| compound | symmetry | method | result |
|---|---|---|---|
| Ca₂Ge₃ | No. 12 | DFT-PBEsol | volume of the unit cell (10 atoms) 236.2 Å³ |
| ZrCu₄ZnAl₂ | No. 123 | DFT-PBEsol | volume of the unit cell 110.7 Å³; number of formula units Z 1 |